DFT results

[r2SCAN+U] Sr2V3O8 (space group C2/m, #12): energy above hull = 71 meV/atom, density = 4.46 g/cm³
[r2SCAN] TiV3S8 (space group P6_3mc, #186): calculated band gap = 0.0 eV
[r2SCAN with HSE06 band edges] lutetium molybdate (space group Pbcn, #60), point defect Lu_{i}: zero phonon line (hole capture at charge +2) = 3.34 eV, relaxation energy (hole capture at charge +2) = 1.26 eV, mean phonon energy (hole capture at charge +2) = 76 meV, lower bound on the Huang Rhys factor (hole capture at charge +2) = 16.7, classical barrier to nonradiative capture (hole capture at charge +2) = 0.86 eV, emission peak if radiative (hole capture at charge +2) = 2.08 eV
[r2SCAN shifted to the HSE06 gap] Zn2Ga2O5 (space group R3m, #160): refractive index at long wavelengths = 1.91, electronic permittivity = 3.64, refractive index at 589 nm = 1.96, birefringence at long wavelengths = 0.012, birefringence at 589 nm = 0.009, Abbe number = 23
[r2SCAN] B2 PdCu (remark: doubtful: the average over energy may be far from the value at the Fermi level itself, and can even change the other way): density of states within about 0.2 eV of the Fermi level = 0.875 states/eV per atom
[r2SCAN with HSE06 band edges] K2HfH6 (space group P-62m), Hf on K's site: unpaired electrons (charge +3) = 0.00, unpaired electrons (charge +2) = 1, unpaired electrons (charge +1) = 2, unpaired electrons (charge -1) = 2
[r2SCAN] Ca2InO3F (space group P4/nmm, #129): volume = 15 Å³ per atom
[r2SCAN] SrLa2Rh (space group P6_3/mmc, #194): unscreened plasma energy of free electrons = 2.44 eV, lowest plasmon = 9.75 eV, plasmonic quality −ε1/ε2 at 633 nm = 0.22, sunlight absorbed by an opaque piece = 47 %, daylight through a 10 nm film = 40 %, width of hyperbolic range = 0.00 eV
[r2SCAN] BaAuGa2 (space group Cmcm, #63): resistivity times mean free path along worst axis = 26.6 ×10⁻¹⁶ Ω m²
[r2SCAN] Zr10Al6O (space group P-31m, #162), (0001)-oriented surface, top layer a half-occupied layer of Zr2O, then Zr3Al3: work function = 3.5 eV
[r2SCAN] LaAu3In (space group Cmcm, #63): field gradient Vzz (La) = -4.32 ×10²¹ V/m², quadrupole coupling size (La) = 21.5 MHz, highest NQR line (La) = 4.58 MHz, field gradient Vzz (In) = -9.34 ×10²¹ V/m², field gradient's asymmetry (In) = 0.14
[r2SCAN] Ce2Co4GeP3 (space group P-4m2, #115): field gradient Vzz (Ge) = -11.3 ×10²¹ V/m², field gradient's asymmetry (Ge) = 0.00, quadrupole coupling size (Ge) = 53.5 MHz, highest NQR line (Ge) = 8.92 MHz
[r2SCAN] Ca2TeF2 (space group I4/mmm), at 600 K: lattice thermal conductivity (a) = 2.1 W/(m K), lattice thermal conductivity (b) = 2.1 W/(m K), lattice thermal conductivity (c) = 1.5 W/(m K)
[r2SCAN+rVV10 with HSE06 band edges] film of orthorhombic Si2CN4 (100) on cubic In2O3 (100): valence offset (film less substrate) = 0.38 eV, conduction offset (film less substrate) = 3.54 eV
[r2SCAN] Ba2Rh2Sn (space group C2/c): absorption of a small sphere in water (400 to 700 nm) = 17 μm²/μm³, absorption of a small sphere in water (700 to 1350 nm) = 4.9 μm²/μm³
[EAM (force field)] Ti5Ta (space group P-62m) (remark: doubtful: the cell is unstable against strain in DFT): elastic constant C44 = 32.57 GPa, Poisson's ratio (Hill average) = 0.369, longitudinal speed of sound in a polycrystal = 4.804 km/s, transverse speed of sound in a polycrystal = 2.188 km/s, elastic Debye temperature = 281.3 K